First-principles data

* ordered AlP$_{0.5}$Sb$_{0.5}$ (space group R3m, no. 160), +0.75% [0001] uniaxial strain: optB88-vdW strain energy 0.506 meV atom⁻¹, uniaxial stress (tension positive) 0.872 GPa
* SrZrO$_{2}$S (space group P4mm, no. 99): DFT (PBEsol) polarization-averaged long-wavelength refractive index 2.225, birefringence Δn (n$_{e}$ − n$_{o}$) 0.140
* cubic Zn$_{3}$N$_{2}$: HSE06+SOC intrinsic Seebeck coefficient at 600 K with DOS scattering -715 uV/K, intrinsic Seebeck coefficient at 900 K with DOS scattering -454 uV/K
* ScRuGe2 (space group Pbam), (110) surface, ending in 2 Ge over 2 Sc and ScRu2Ge4: DFT (r2SCAN) mean in-plane tensile surface stress 2.3 N/m
* ordered Cs$_{0.25}$K$_{0.25}$Rb$_{0.5}$AgTe (space group I4mm, no. 107): ωB97X calculated E$_{g}$^dir 5.469 eV
* Mg2Hg3SeSTe3 (space group C2221), on the lattice of Mg2Cd3SeSTe3: DFT (r2SCAN) hole effective mass (harmonic mean over directions) 0.237 m0
* GaSiTe (space group R$\bar{3}$m, no. 166): DD-RSH-CAM with spin-orbit coupling calculated band-gap energy 1.2 eV
* Na$_{3}$BiMg$_{2}$O$_{6}$ (space group C2/m, no. 12), for T = 300 K: DFT (r2SCAN) lattice thermal conductivity κ$_{L}$ in the a direction 7.1 W m-1 K-1, b-direction phonon thermal conductivity k$_{ph}$ 6.5 W m-1 K-1, κ$_{L}$ along c 4.8 W m-1 K-1
* Sc$_{2}$AuZn$_{3}$ (space group Fmmm, no. 69): DFT (r2SCAN) lightness (L*) 76, CIELAB a* (+ red, − green) 6, b* 5, CIELAB chroma 7
* Ba$_{3}$InSe$_{4}$Br (space group I4/mcm, no. 140), N dopant on a Se site (NSe): r²SCAN+rVV10 with HSE06 band edges emission linewidth at room temperature for electron capture by the 0 charge state 0.46 eV
* Hf2V3Ge (space group P63/mmc): DFT (r2SCAN) g(E$_{F}$) 0.48 per eV per atom
* YCu$_{2}$GeP (space group I4mm, no. 107): DFT (r2SCAN) mean density of states in a window of roughly ±0.2 eV centred on E$_{F}$ 0.443 states/eV per atom